First-principles data

ZrCu2Be3 [P6/mmm] by r²SCAN → net magnetic moment 0.0 μB/atom
linnaeite (Co3S4) by r²SCAN → net magnetic moment 0.0 μB/atom
La2IO6Cl [P1] by r²SCAN → net magnetic moment 0.0 μB/atom
BeGeCl4 [P21/m] by vdW-DF-cx → net magnetic moment 0.0 μB/atom
LiMnPO4 [Cmcm] by r²SCAN+U → net magnetic moment 0.0 μB/atom
SiO2 [Cmcm] by GGA-PBE → net magnetic moment 0.0 μB/atom
BeB2C2 [Pmm2] by r²SCAN → net magnetic moment 0.0 μB/atom
CaEuAs2 [P63/mmc] by r²SCAN → net magnetic moment 0.0 μB/atom
Hf2SnO5 [Amm2] by r²SCAN → net magnetic moment 0.0 μB/atom
Be2SiON2 [Pmc21] by r²SCAN → net magnetic moment 0.0 μB/atom
MnO(OH) [Cm] by r²SCAN+rVV10 → net magnetic moment 0.0 μB/atom
NaAgSc2S4 [R-3m] by r²SCAN → net magnetic moment 0.0 μB/atom
Na3ZrCl6F [P63mc] by r²SCAN → net magnetic moment 0.0 μB/atom
NaCdP [P63mc] by r²SCAN+rVV10 → net magnetic moment 0.0 μB/atom
Tl2SiF6 [Fm-3m] by r²SCAN → net magnetic moment 0.0 μB/atom
Ta2BTe2 [P-3m1] by r²SCAN+rVV10 → net magnetic moment 0.0 μB/atom